r2SCAN gives Au1 Cu4 Mn1 (F4̄3m) a nearest neighbours (Cu–Cu) of 2.41 Å, a nearest neighbours (Cu–Au) of 2.83 Å and a nearest neighbours (Mn–Cu) of 2.83 Å.
r2SCAN predicts that copper(I) chloride-IV has a mean Bader charge (Cu) of 0.63 e and a mean Bader charge (Cl) of -0.63 e.